Simulation summary

r2SCAN+rVV10 run on K4P4SiSr2 (Cc) finished: unit-cell volume (Z = 4) = 1251 Å³
optB88-vdW run on Ca2Cl2FH (P-4m2) finished: unit-cell volume = 100.9 Å³, number of atoms in the cell = 6
r²SCAN run on C4Cl2Zr5 (P-3m1) finished: unit-cell volume (11 atoms) = 172.7 Å³
PET-MAD-S 1.6 (machine-learned potential) run on GaInP2 (gallium indium phosphide) (Ima2) finished: unit-cell volume = 733.3 Å³, number of formula units Z = 8
r²SCAN run on TiIrCu2 intermetallic (Pnma) finished: unit-cell volume (Z = 4) = 211.7 Å³
r2SCAN+rVV10 run on NaLa6FeI12 (R-3) finished: unit-cell volume (hexagonal axes, 60 atoms) = 2452 Å³, volume per atom = 40.87 Å³
HSE run on Ag2GeTe3 (Cmc21) finished: unit-cell volume (Z = 4) = 756.5 Å³
GGA-PBEsol run on CGeSSn (R3m) finished: unit-cell volume (hexagonal axes, 12 atoms) = 226.7 Å³
r²SCAN run on Ti2Ni5Pt intermetallic (Cmcm) finished: unit-cell volume = 387.2 Å³, number of formula units Z = 4
GGA-PBEsol run on TaNiGa intermetallic (I4mm) finished: unit-cell volume (6 atoms) = 82.73 Å³
TPSS run on SrCrFeP2 (strontium chromium iron phosphide) (I-4m2) finished: unit-cell volume = 172.4 Å³, number of atoms in the cell = 10
r²SCAN run on Hf3Zr5N8 (hafnium zirconium nitride) (P-6m2) finished: unit-cell volume = 190.2 Å³, number of formula units Z = 1
GGA-PBEsol run on Ag2In intermetallic (P63/mmc) finished: unit-cell volume (6 atoms) = 110.6 Å³, volume per atom = 18.43 Å³
r2SCAN+rVV10 run on chlorine dioxide (ClO2) (P-1) finished: unit-cell volume = 91.26 Å³, number of formula units Z = 2
HSE run on BaGeLi2O4 (I-42m) finished: unit-cell volume = 207.2 Å³, number of atoms in the cell = 16
r²SCAN run on Ni4Mn3ScTi8O24 (R3) finished: unit-cell volume (hexagonal axes) = 1250 Å³, number of atoms in the cell = 120
r²SCAN run on YZnAl (P63/mmc) finished: unit-cell volume = 124.0 Å³, number of formula units Z = 2, volume per atom = 20.66 Å³
HSE run on KBiO2 (C2/c) finished: unit-cell volume (16 atoms) = 315.5 Å³
r2SCAN+rVV10 run on Pd2P (palladium phosphide) (Fm-3m) finished: unit-cell volume (12 atoms) = 182.3 Å³
r²SCAN run on BaPt2As (barium platinum arsenide) (Fddd) finished: unit-cell volume = 887.6 Å³, number of atoms in the cell = 32
r²SCAN run on Pd8Zn3P2 (Cmmm) finished: unit-cell volume (26 atoms) = 397.4 Å³
GGA-PBEsol run on HfMnSi (hafnium manganese silicide) (Pnma) finished: unit-cell volume = 175.1 Å³, number of atoms in the cell = 12
AM05 run on S2Sc2Te (Immm) finished: unit-cell volume (Z = 2) = 244.0 Å³
HSE run on Cu7Ga intermetallic (Fm-3m) finished: unit-cell volume = 393.2 Å³, number of formula units Z = 4
r²SCAN run on AlCdGaP4Si (I-4) finished: unit-cell volume (16 atoms) = 333.3 Å³
SevenNet-0 (machine-learned potential) run on Mn2FeAl3 intermetallic (P4/mmm) finished: unit-cell volume (Z = 1) = 73.76 Å³, volume per atom = 12.29 Å³
MACE-MPA-0 (machine-learned potential) run on SrPbBi4O8 (strontium lead bismuth oxide) (Amm2) finished: unit-cell volume = 489.1 Å³, number of formula units Z = 2, volume per atom = 17.47 Å³
r²SCAN run on Ag2Sn3Se6 (silver tin selenide) (C2/m) finished: unit-cell volume = 536.6 Å³, number of formula units Z = 2
r²SCAN run on NaHSO4·H2O (Cc) finished: unit-cell volume (40 atoms) = 426.0 Å³
PET-OMat-S (machine-learned potential) run on In2AlN3 (indium aluminum nitride) (Cmc21) finished: unit-cell volume = 336.8 Å³, number of atoms in the cell = 24
GGA-PBEsol run on Cd2SSe (P-4m2) finished: unit-cell volume = 105.9 Å³, number of formula units Z = 1, volume per atom = 26.47 Å³
r²SCAN run on CaMg2Pt intermetallic (Cmcm) finished: unit-cell volume = 362.6 Å³, number of formula units Z = 4, volume per atom = 22.66 Å³